Simulation summary

[r2SCAN meta-GGA] monoclinic Al5 Ni1 in C2/m, monoclinic: unit cell volume (12 atoms) = 173.7 Å³
[PET-OMAD-S (machine-learned potential)] rhombohedral Al1 Ga1 in R3̄m, rhombohedral: unit cell volume (hexagonal axes) = 100.0 Å³, number of formula units Z = 3, volume per atom = 16.67 Å³
[DFT (PBEsol)] monoclinic Ag2 In2 Mg1 Sr1 in C2/m, monoclinic: unit cell volume = 289.1 Å³, number of formula units Z = 2, volume per atom = 24.09 Å³
[r2SCAN meta-GGA] orthorhombic Cu1 Ga3 Sr2 in Fmmm, orthorhombic: unit cell volume (48 atoms) = 1186 Å³
[HSE06 hybrid DFT] tetragonal Co1 Ru1 Sc4 in I422, tetragonal: unit cell volume = 230.5 Å³, number of formula units Z = 2, volume per atom = 19.21 Å³
[r2SCAN+rVV10] Na2AgSbI6 in R3: unit cell volume (hexagonal axes) = 1086 Å³, number of atoms in the cell = 30
[DFT (PBEsol)] YTeO in Cmce: unit cell volume (24 atoms) = 483.7 Å³
[r2SCAN meta-GGA] cubic O4 Pb1 Sr3 in Pm3̄m, cubic: unit cell volume = 138.7 Å³, number of formula units Z = 1
[r2SCAN meta-GGA] chalcopyrite copper gallium telluride: unit cell volume = 437.3 Å³, number of atoms in the cell = 16
[r2SCAN meta-GGA] tetragonal Fe1 Nb2 Ni2 Ta4 in I4/mcm, tetragonal: unit cell volume = 556.2 Å³, number of atoms in the cell = 36
[r2SCAN+rVV10] tetragonal Ge2 Mg3 O6 Zn1 in P4mm, tetragonal: unit cell volume = 168.6 Å³, number of formula units Z = 1, volume per atom = 14.05 Å³
[r2SCAN+rVV10] BaNi2Si in R3m: unit cell volume (hexagonal axes) = 239.0 Å³, number of atoms in the cell = 12
[vdW-DF-C09] Pd3Ir2NiSi3 in Pm: unit cell volume = 122.0 Å³, number of formula units Z = 1, volume per atom = 13.56 Å³
[DFT (PBEsol)] tetragonal Ba2 N4 Ti1 Zr1 in P4mm, tetragonal: unit cell volume (8 atoms) = 133.4 Å³, volume per atom = 16.68 Å³
[r2SCAN+rVV10] trigonal Hg2 S2 Zr1 in P3̄m1, trigonal: unit cell volume = 125.5 Å³, number of atoms in the cell = 5, volume per atom = 25.11 Å³
[r2SCAN+rVV10] triclinic C₁₀H₁₂N₂O in P1̄, triclinic: unit cell volume = 440.5 Å³, number of atoms in the cell = 50, volume per atom = 8.810 Å³
[r2SCAN+rVV10] rhombohedral Cl8 K1 Pu1 Zn2 in R3̄, rhombohedral: unit cell volume (hexagonal axes) = 955.1 Å³, number of atoms in the cell = 36
[r2SCAN+rVV10] monoclinic Hf1 S2 Se2 Zr1 in C2/m, monoclinic: unit cell volume (24 atoms) = 580.0 Å³
[r2SCAN meta-GGA] tetragonal F1 K5 La4 O16 Si4 in I4̄, tetragonal: unit cell volume = 867.6 Å³, number of atoms in the cell = 60, volume per atom = 14.46 Å³
[rev-vdW-DF2] 1T-iridium ditelluride: unit cell volume (3 atoms) = 73.85 Å³, volume per atom = 24.62 Å³
[MACE-MPA-0+D3(BJ) (machine-learned potential)] monoclinic Sc4 Se3 Te3 in P2/m, monoclinic: unit cell volume = 258.5 Å³, number of formula units Z = 1
[WC] LuCuO2 in P63/mmc: unit cell volume = 115.2 Å³, number of formula units Z = 2
[r2SCAN meta-GGA] trigonal Au2 Cu9 Pd1 in P3̄m1, trigonal: unit cell volume = 153.5 Å³, number of formula units Z = 1
[SevenNet-l3i5 (machine-learned potential)] monoclinic Ga5 In1 N6 in Cm, monoclinic: unit cell volume = 297.6 Å³, number of atoms in the cell = 24